AuKSe [Cmcm, No. 63] was studied in r2SCAN+rVV10 (remark: without LO-TO splitting), where its highest zone-center phonon frequency equals 235 cm⁻¹.